Calculated properties

r2SCAN+rVV10 run on C₁₃H₁₇N₃OS [P1̄] finished: abs(CQ) for S = 39.0 MHz, highest zero-field quadrupole resonance frequency of the S nuclei = 21.5 MHz